Calculated properties

## Ti6VRh5 (Cmmm)
r2SCAN meta-GGA results
hull distance: 0.0 meV/atom
cohesive energy E_c: 5.73 eV per atom
Fermi-level density of states: 0.71 per eV per atom
unrenormalised electronic heat capacity coefficient: 20.0 mJ/(mol K²)
density ρ: 8.07 g/cm³

## Fe3Al4 (I4/mmm)
PBEsol+DMFT results
electronic heat capacity coefficient: 80.92 mJ/(mol K²)

## Li2PaI8 (C2/m)
r2SCAN+rVV10 results
hull distance: 89 meV/atom
cohesive energy E_c: 2.95 eV per atom
Fermi-level density of states: 0.14 per eV per atom
unrenormalised electronic heat capacity coefficient: 3.7 mJ/(mol K²)
density ρ: 4.55 g/cm³
formation energy E_f calculated with spin–orbit coupling (SOC): -0.981 eV per atom

## FeSn5 (I4/mcm)
PBEsol+DMFT results
electronic heat capacity coefficient: 36.384 mJ/(mol K²)

## Mn2PdAu5 (Pbam)
r2SCAN meta-GGA results
hull distance: 25 meV/atom
cohesive energy E_c: 3.72 eV per atom
Fermi-level density of states: 0.42 per eV per atom
unrenormalised electronic heat capacity coefficient: 7.84 mJ/(mol K²)
density ρ: 14.99 g/cm³
formation energy E_f calculated with spin–orbit coupling (SOC): -0.279 eV per atom

## CuGeAsTe (R3m)
r2SCAN+rVV10 results
hull distance: 50 meV/atom
cohesive energy E_c: 3.48 eV per atom
Fermi-level density of states: 0.25 per eV per atom
unrenormalised electronic heat capacity coefficient: 2.40 mJ/(mol K²)
density ρ: 5.81 g/cm³
formation energy E_f calculated with spin–orbit coupling (SOC): -0.035 eV per atom

## scheelite-type strontium tungstate (SrWO4)
r2SCAN meta-GGA results
mean coefficient of linear thermal expansion at T = 300 K: 11.41 ppm/K
Grüneisen parameter at 300 K: 1.167
constant-pressure heat capacity (Cp) at 300 K: 115.74 J/(mol K)
entropy S at T = 298.15 K: 138.18 J/(mol K)
experiment: linear thermal expansion coefficient = 27.3 10⁻⁶/K (scheelite, single crystal, along c), heat capacity = 125.5 J/(mol K) (298 K), standard entropy = 134 J/(mol K) (298 K)

## Mo2NiRu (P4/mmm)
r2SCAN meta-GGA results
hull distance: 36 meV/atom
cohesive energy E_c: 5.55 eV per atom
Fermi-level density of states: 0.65 per eV per atom
unrenormalised electronic heat capacity coefficient: 6.16 mJ/(mol K²)
density ρ: 10.65 g/cm³

## V3Ru3Si2 (R3m)
r2SCAN meta-GGA results
hull distance: 14 meV/atom
cohesive energy E_c: 5.91 eV per atom
Fermi-level density of states: 0.42 per eV per atom
unrenormalised electronic heat capacity coefficient: 7.92 mJ/(mol K²)
density ρ: 8.31 g/cm³

## CaNbN2 (R-3m)
r2SCAN meta-GGA results
hull distance: 19 meV/atom
cohesive energy E_c: 5.90 eV per atom
Fermi-level density of states: 0.41 per eV per atom
unrenormalised electronic heat capacity coefficient: 3.84 mJ/(mol K²)
density ρ: 5.53 g/cm³

## Ti3GaO (Cmcm)
r2SCAN meta-GGA results
hull distance: 0.0 meV/atom
cohesive energy E_c: 5.40 eV per atom
Fermi-level density of states: 0.65 per eV per atom
unrenormalised electronic heat capacity coefficient: 7.70 mJ/(mol K²)
density ρ: 5.67 g/cm³

## MgZrZn (I4mm)
r2SCAN meta-GGA results
hull distance: 66 meV/atom
cohesive energy E_c: 3.11 eV per atom
Fermi-level density of states: 0.53 per eV per atom
unrenormalised electronic heat capacity coefficient: 3.78 mJ/(mol K²)
density ρ: 5.17 g/cm³

## Sr3Cu4Zn4 (C2/m)
r2SCAN meta-GGA results
hull distance: 50 meV/atom
cohesive energy E_c: 2.58 eV per atom
Fermi-level density of states: 0.52 per eV per atom
unrenormalised electronic heat capacity coefficient: 13.4 mJ/(mol K²)
density ρ: 5.46 g/cm³

## YScS2 (P4/mmm)
PET-OMAD-S (machine-learned potential) results
mean coefficient of linear thermal expansion at T = 300 K: 10.92 ppm/K
Grüneisen parameter at 300 K: 1.626
constant-pressure heat capacity (Cp) at 300 K: 91.84 J/(mol K)
entropy S at T = 298.15 K: 111.20 J/(mol K)

## PdAu2 (Fmmm)
PBEsol+DMFT results
electronic heat capacity coefficient: 2.001 mJ/(mol K²)

## LaCu4Si3 (P4/mmm)
r2SCAN meta-GGA results
hull distance: 69 meV/atom
cohesive energy E_c: 4.55 eV per atom
Fermi-level density of states: 0.35 per eV per atom
unrenormalised electronic heat capacity coefficient: 6.56 mJ/(mol K²)
density ρ: 6.28 g/cm³

## Sc6CoZn3 (P2_1/m)
r2SCAN meta-GGA results
hull distance: 53 meV/atom
cohesive energy E_c: 3.61 eV per atom
Fermi-level density of states: 0.62 per eV per atom
unrenormalised electronic heat capacity coefficient: 14.5 mJ/(mol K²)
density ρ: 4.58 g/cm³

## Ti2V2CN3 (R-3m), (11-20) slab, 4.4 Å film
PBEsol+DMFT results
electronic heat capacity coefficient: 11.320 mJ/(mol K²)

## Li6Ni3In5GaO15 (C2/c)
a learned potential, quasi-harmonic to first order, at constant pressure, without any electrons' part, on a structure that the potential relaxed and DFT didn't results
MLIP-predicted specific heat at constant pressure at 300 K: 609 J/(mol K)

## BaSnBi (Immm)
r2SCAN+rVV10 results
hull distance: 83 meV/atom
cohesive energy E_c: 3.43 eV per atom
Fermi-level density of states: 0.40 per eV per atom
unrenormalised electronic heat capacity coefficient: 2.85 mJ/(mol K²)
density ρ: 6.82 g/cm³
formation energy E_f calculated with spin–orbit coupling (SOC): -0.691 eV per atom

## Th(BH4)3 (Fm-3c)
r2SCAN meta-GGA results
hull distance: 52 meV/atom
cohesive energy E_c: 3.51 eV per atom
Fermi-level density of states: 0.25 per eV per atom
unrenormalised electronic heat capacity coefficient: 9.4 mJ/(mol K²)
density ρ: 2.43 g/cm³
formation energy E_f calculated with spin–orbit coupling (SOC): -0.221 eV per atom

## HfScNi4Si4 (Cmmm)
DFT (PBEsol) results
mean coefficient of linear thermal expansion at T = 300 K: 9.211 ppm/K
Grüneisen parameter at 300 K: 1.736
constant-pressure heat capacity (Cp) at 300 K: 223.7 J/(mol K)
entropy S at T = 298.15 K: 251.7 J/(mol K)

## Ti2S3 (C2/c)
r2SCAN meta-GGA results
hull distance: 47 meV/atom
cohesive energy E_c: 5.24 eV per atom
Fermi-level density of states: 0.56 per eV per atom
unrenormalised electronic heat capacity coefficient: 6.60 mJ/(mol K²)
density ρ: 3.65 g/cm³
experiment: Ti2S3 (phase not stated): density = 3.56 g/cm³ (298 K)

## Y2AgC (P2_1/m)
r2SCAN meta-GGA results
hull distance: 57 meV/atom
cohesive energy E_c: 5.01 eV per atom
Fermi-level density of states: 0.50 per eV per atom
unrenormalised electronic heat capacity coefficient: 4.72 mJ/(mol K²)
density ρ: 5.83 g/cm³